Calculated properties

Crystal & Space group & Case & Method & Result \\
\hline
FeRh$_2$Se$_4$ & No. 12 & T = 600 K & r2SCAN & phonon frequency below which 50% of the heat is carried for a grain size of 100 nm 63 cm-1; phonon frequency below which 90% of the heat is carried for a grain size of 100 nm 133 cm-1 \\
YSc2AlS6 & R3 & at 600 K & r2SCAN & phonon frequency below which 50% of the heat is carried for a grain size of 100 nm 60 cm-1; phonon frequency below which 90% of the heat is carried for a grain size of 100 nm 182 cm-1 \\
V$_2$MoSiO$_6$ & No. 1 & T = 300 K & r²SCAN+U & phonon frequency below which 50% of the heat is carried for a grain size of 100 nm 114 cm-1; phonon frequency below which 90% of the heat is carried for a grain size of 100 nm 211 cm-1 \\
Sc$_2$SnTe$_4$ & No. 12 & T = 300 K & r²SCAN+rVV10 & phonon frequency below which 50% of the heat is carried for a grain size of 100 nm 41 cm-1; phonon frequency below which 90% of the heat is carried for a grain size of 100 nm 99 cm-1 \\
CsSmZnTe$_3$ & No. 63 & T = 300 K & r²SCAN+rVV10 & phonon frequency below which 50% of the heat is carried for a grain size of 100 nm 35 cm-1; phonon frequency below which 90% of the heat is carried for a grain size of 100 nm 93 cm-1 \\
Ca$_2$NCl & No. 166 & T = 300 K & r2SCAN & phonon frequency below which 50% of the heat is carried for a grain size of 100 nm 125 cm-1; phonon frequency below which 90% of the heat is carried for a grain size of 100 nm 244 cm-1 \\
Mg$_2$CdO$_3$ & No. 164 & T = 300 K & r2SCAN & phonon frequency below which 50% of the heat is carried for a grain size of 100 nm 156 cm-1; phonon frequency below which 90% of the heat is carried for a grain size of 100 nm 354 cm-1 \\
Pb$_2$O$_3$ & No. 148 & T = 300 K & r²SCAN+rVV10 & phonon frequency below which 50% of the heat is carried for a grain size of 100 nm 43 cm-1; phonon frequency below which 90% of the heat is carried for a grain size of 100 nm 205 cm-1 \\
Ca3MgSn2 & Ibam & at 600 K & r2SCAN & phonon frequency below which 50% of the heat is carried for a grain size of 100 nm 49 cm-1; phonon frequency below which 90% of the heat is carried for a grain size of 100 nm 197 cm-1 \\
Zn4MnO5 & P3m1 & at 300 K & r²SCAN+U & phonon frequency below which 50% of the heat is carried for a grain size of 100 nm 106 cm-1; phonon frequency below which 90% of the heat is carried for a grain size of 100 nm 195 cm-1 \\
CdSO₄·H₂O & P2₁/c, #14 & T = 300 K & r2SCAN & phonon frequency below which 50% of the heat is carried for a grain size of 100 nm 41 cm-1 \\
CdSeO$_4$ & No. 31 & T = 300 K & r2SCAN & phonon frequency below which 50% of the heat is carried for a grain size of 100 nm 55 cm-1; phonon frequency below which 90% of the heat is carried for a grain size of 100 nm 131 cm-1 \\
PbBAsO$_5$ & No. 144 & T = 300 K & r2SCAN & phonon frequency below which 90% of the heat is carried for a grain size of 100 nm 641 cm-1 \\
SrMnTeO6 & P312 & at 600 K & r²SCAN+U & phonon frequency below which 50% of the heat is carried for a grain size of 100 nm 86 cm-1; phonon frequency below which 90% of the heat is carried for a grain size of 100 nm 314 cm-1 \\
LiGaRh$_4$O$_8$ & No. 216 & T = 600 K & r2SCAN & phonon frequency below which 50% of the heat is carried for a grain size of 100 nm 100 cm-1; phonon frequency below which 90% of the heat is carried for a grain size of 100 nm 213 cm-1 \\
Na$_6$WO$_6$ & No. 148 & T = 300 K & r2SCAN & phonon frequency below which 50% of the heat is carried for a grain size of 100 nm 74 cm-1; phonon frequency below which 90% of the heat is carried for a grain size of 100 nm 236 cm-1 \\